- orthorhombic MoO3 [P2_12_12_1]: r²SCAN bulk modulus B 73 GPa
- an amorphous solid of 80.0% TeO2, 20.0% Li2O by moles: r2SCAN+rVV10 (remark: a learned potential made the glass; this method failed its lab check; its conductivities tend to be low) thermal conductivity at 600 K from Allen-Feldman theory 0.589 W/(m K)